First-principles data

Within a study of an altermagnet's splitting in HSE06 (with r2SCAN's k-mesh correction), ZnCoO$_2$ (Pna2$_1$, No. 33) (remark: from a coarse k-mesh) is found to have a mean altermagnetic splitting in HSE06 of 0.007 eV.
Within a test of r2SCAN+U's magnetic order (no splitting calculated), CrO (P4$_2$/mmc, No. 131) is found to have a mean altermagnetic splitting in HSE06 of 0.000 eV.